DFT results

r2SCAN with HSE06 band edges predicts that the Ge_Cd defect in BeCdGe₂P₄ [I4̄, #82] (growth conditions giving the lowest defect formation energy) (remark: further charges may be stable) has an E_form (EF at midgap) of 0.58 eV.
r2SCAN with HSE06 band edges predicts that the F_O defect in YScO₂(O₂) [Cm, #8] (Wyckoff position 2a at (0.59, 0, 0.76), chemical potentials set by the host's decomposition phases) has an E_form (EF at midgap) of 0.63 eV.
r2SCAN+rVV10 with HSE06 band edges gives the O_Se defect in HfSe₃ [P2₁/m, #11] (2e site at (0.74, 0.25, 0.45), most favorable growth conditions for the defect) an E_form (EF at midgap) of 1.65 eV.
r2SCAN with HSE06 band edges predicts that the Y_Sr defect in double perovskite Sr₂YSbO₆ (growth conditions giving the lowest defect formation energy) has an E_form (EF at midgap) of 0.44 eV.
r2SCAN+rVV10 with HSE06 band edges gives the Cl_S defect in RbDyS₂ [R3̄m, #166] (growth conditions giving the lowest defect formation energy) an E_form (EF at midgap) of -0.33 eV.